Calculated properties

With DFT-r2SCAN, we obtain for Zn₂Pd₄Ba₃ (space group #12) a Ba 5p electron count per atom (filled states) of 6.0, a mean energy of the filled barium 5p states measured from the Fermi level of -13.84 eV, a Pd 4d electron count per atom (filled states) of 9.7, a mean energy of the filled palladium 4d states measured from the Fermi level of -2.67 eV, a Zn 3d electron count per atom (filled states) of 10 and a mean energy of the filled zinc 3d states measured from the Fermi level of -7.23 eV.

With HSEsol, we obtain for Sn2SeTe (space group Pmn21) a calculated energy band gap of 0.75 eV.